First-principles data

Calculations on Cs1 F8 Hg2 Rb1 (space group I-4, tetragonal) with DFT-r2SCAN yield a per-atom electron population of the occupied Cs(5p) states of 6.0, a barycentre of the filled part of the Cs 5p band referenced to the valence band edge Ev of -5.31 eV, a per-atom electron population of the occupied Rb(4p) states of 6.0, a barycentre of the filled part of the Rb 4p band referenced to the valence band edge Ev of -7.86 eV, a per-atom electron population of the occupied Hg(5d) states of 9.5 and a barycentre of the filled part of the Hg 5d band referenced to the valence band edge Ev of -5.39 eV.
With DFT-r2SCAN, we obtain for Ca1 O12 S3 Sn1 (space group R3c, rhombohedral) a per-atom electron population of the occupied O(2p) states of 4.9 and a barycentre of the filled part of the O 2p band referenced to the valence band edge Ev of -2.83 eV.
With r²SCAN+rVV10, we obtain for Ba8RhP3Br4 (space group R-3m) a per-atom electron population of the occupied Br(4p) states of 5.8 and a barycentre of the filled part of the Br 4p band referenced to the valence band edge Ev of -4.13 eV.
With DFT-r2SCAN, we obtain for As1 Cu1 Ni14 (space group Amm2, orthorhombic) a per-atom electron population of the occupied Ni(3d) states of 8.8, a centroid of the occupied Ni 3d PDOS (EF = 0) of -2.26 eV, a per-atom electron population of the occupied Cu(3d) states of 9.7, a centroid of the occupied Cu 3d PDOS (EF = 0) of -3.33 eV, a per-atom electron population of the occupied As(4s) states of 1.7 and a centroid of the occupied As 4s PDOS (EF = 0) of -12.72 eV.
With DFT-r2SCAN, we obtain for Na2 Pu1 S4 Sc1 (space group P2/m, monoclinic) a per-atom electron population of the occupied Sc(3d) states of 1.5, a per-atom electron population of the occupied Pu(6d) states of 2.1, a per-atom electron population of the occupied Pu(5f) states of 5.3, a barycentre of the filled part of the Pu 5f band referenced to the valence band edge Ev of -0.67 eV, a per-atom electron population of the occupied S(3p) states of 4.8 and a barycentre of the filled part of the S 3p band referenced to the valence band edge Ev of -3.07 eV.
With DFT-r2SCAN, we obtain for Co1 Rh1 Sn4 (space group I4/mcm, tetragonal) a per-atom electron population of the occupied Co(3d) states of 7.9, a centroid of the occupied Co 3d PDOS (EF = 0) of -2.21 eV, a per-atom electron population of the occupied Rh(4d) states of 8.5, a centroid of the occupied Rh 4d PDOS (EF = 0) of -3.19 eV, a per-atom electron population of the occupied Sn(5s) states of 1.4 and a centroid of the occupied Sn 5s PDOS (EF = 0) of -7.69 eV.
With DFT-r2SCAN, we obtain for Sn2 Ta1 Ti3 (space group Cmmm, orthorhombic) a per-atom electron population of the occupied Sn(5p) states of 3.1 and a centroid of the occupied Sn 5p PDOS (EF = 0) of -3.30 eV.
With r²SCAN+rVV10, we obtain for Y8AsTe4Se3 (space group R-3m) a per-atom electron population of the occupied Y(4d) states of 2.2, a per-atom electron population of the occupied As(4s) states of 1.5, a centroid of the occupied As 4s PDOS (EF = 0) of -11.71 eV, a per-atom electron population of the occupied As(4p) states of 3.9, a centroid of the occupied As 4p PDOS (EF = 0) of -3.63 eV and a per-atom electron population of the occupied Te(5s) states of 1.6.
With DFT-r2SCAN, we obtain for Ag1 Au2 Sr4 (space group Cm, monoclinic) a per-atom electron population of the occupied Ag(4d) states of 9.9, a centroid of the occupied Ag 4d PDOS (EF = 0) of -5.06 eV, a per-atom electron population of the occupied Au(5d) states of 9.9 and a centroid of the occupied Au 5d PDOS (EF = 0) of -4.73 eV.
Calculations on Na1 O7 S2 Tl1 (space group P-1, triclinic) with DFT-r2SCAN yield a per-atom electron population of the occupied O(2p) states of 4.8 and a barycentre of the filled part of the O 2p band referenced to the valence band edge Ev of -2.86 eV.
Calculations on C14H11CrNO2 (space group P-1, triclinic) with r²SCAN+rVV10 yield a per-atom electron population of the occupied C(2p) states of 2.6, a barycentre of the filled part of the C 2p band referenced to the valence band edge Ev of -6.01 eV, a per-atom electron population of the occupied O(2p) states of 4.5 and a barycentre of the filled part of the O 2p band referenced to the valence band edge Ev of -6.45 eV.
With DFT-r2SCAN, we obtain for Al1 Mn1 Zr2 (space group P4/mmm, tetragonal) a per-atom electron population of the occupied Zr(4d) states of 3.3, a centroid of the occupied Zr 4d PDOS (EF = 0) of -1.67 eV, a per-atom electron population of the occupied Mn(3d) states of 5.5, a centroid of the occupied Mn 3d PDOS (EF = 0) of -2.70 eV, a per-atom electron population of the occupied Al(3p) states of 2.3 and a centroid of the occupied Al 3p PDOS (EF = 0) of -2.57 eV.